Calculated properties

With r2SCAN, we obtain for Zr$_{2}$MoPd (P4/mmm, No. 123) an optical reflectivity R at 450 nm of 55 %, an optical reflectivity R at 550 nm of 55 %, an optical reflectivity R at 633 nm of 56 % and an optical reflectivity R at 650 nm of 57 %.
With r2SCAN, we obtain for Zr$_{2}$TaRu (Imm2, No. 44) an optical reflectivity R at 450 nm of 56 %, an optical reflectivity R at 550 nm of 61 %, an optical reflectivity R at 633 nm of 61 % and an optical reflectivity R at 650 nm of 60 %.
Calculations on Sc$_{3}$OsC$_{4}$ (C2/m, No. 12) with r2SCAN yield an optical reflectivity R at 450 nm of 43 %, an optical reflectivity R at 550 nm of 42 %, an optical reflectivity R at 633 nm of 45 % and an optical reflectivity R at 650 nm of 46 %.
With r2SCAN, we obtain for ScTi$_{3}$Rh$_{12}$ (P4/mmm, No. 123) an optical reflectivity R at 450 nm of 65 %, an optical reflectivity R at 550 nm of 64 %, an optical reflectivity R at 633 nm of 67 % and an optical reflectivity R at 650 nm of 67 %.
Calculations on AuRhSe$_{4}$ (P2/m, No. 10) with r2SCAN yield an optical reflectivity R at 450 nm of 48 %, an optical reflectivity R at 550 nm of 49 %, an optical reflectivity R at 633 nm of 49 % and an optical reflectivity R at 650 nm of 50 %.
Calculations on Ca$_{3}$Ga$_{2}$GeSi (Imm2, No. 44) with r2SCAN yield an optical reflectivity R at 450 nm of 46 %, an optical reflectivity R at 550 nm of 43 %, an optical reflectivity R at 633 nm of 40 % and an optical reflectivity R at 650 nm of 40 %.
Calculations on LaPd$_{2}$Cu (Pnma, No. 62) with r2SCAN yield an optical reflectivity R at 450 nm of 50 %, an optical reflectivity R at 550 nm of 49 %, an optical reflectivity R at 633 nm of 49 % and an optical reflectivity R at 650 nm of 49 %.
With r2SCAN, we obtain for Ni$_{5}$ZnS (P4/mmm, No. 123) an optical reflectivity R at 450 nm of 57 %, an optical reflectivity R at 550 nm of 62 %, an optical reflectivity R at 633 nm of 64 % and an optical reflectivity R at 650 nm of 65 %.
Calculations on Sr2IrN (I-42d) with r2SCAN+rVV10 yield an optical reflectivity R at 450 nm of 37 %, an optical reflectivity R at 550 nm of 43 %, an optical reflectivity R at 633 nm of 44 % and an optical reflectivity R at 650 nm of 44 %.
Calculations on Rb$_{2}$K$_{3}$BaBr$_{6}$ (C2/m, No. 12) with r2SCAN+rVV10 yield an optical reflectivity R at 450 nm of 4 %, an optical reflectivity R at 550 nm of 4 %, an optical reflectivity R at 633 nm of 4 % and an optical reflectivity R at 650 nm of 4 %.
With r2SCAN+rVV10, we obtain for Pb3SnSe4 (P4/mmm) an optical reflectivity R at 450 nm of 61 %, an optical reflectivity R at 550 nm of 54 %, an optical reflectivity R at 633 nm of 50 % and an optical reflectivity R at 650 nm of 50 %.
With r2SCAN, we obtain for TaRuRhZn (F-43m, No. 216) an optical reflectivity R at 450 nm of 53 %, an optical reflectivity R at 550 nm of 50 %, an optical reflectivity R at 633 nm of 53 % and an optical reflectivity R at 650 nm of 54 %.
With r2SCAN, we obtain for titanium silicon carbide MAX phase an optical reflectivity R at 450 nm of 49 %, an optical reflectivity R at 550 nm of 51 %, an optical reflectivity R at 633 nm of 52 % and an optical reflectivity R at 650 nm of 53 %.
With r2SCAN, we obtain for ScMo$_{2}$ (P6$_{3}$/mmc, No. 194) an optical reflectivity R at 450 nm of 57 %, an optical reflectivity R at 550 nm of 61 %, an optical reflectivity R at 633 nm of 67 % and an optical reflectivity R at 650 nm of 68 %.
Calculations on Zr$_{4}$Zn$_{3}$ (I4/mmm, No. 139) with r2SCAN yield an optical reflectivity R at 450 nm of 55 %, an optical reflectivity R at 550 nm of 57 %, an optical reflectivity R at 633 nm of 56 % and an optical reflectivity R at 650 nm of 56 %.
Calculations on C40 vanadium digermanide with r2SCAN yield an optical reflectivity R at 450 nm of 49 %, an optical reflectivity R at 550 nm of 51 %, an optical reflectivity R at 633 nm of 56 % and an optical reflectivity R at 650 nm of 57 %.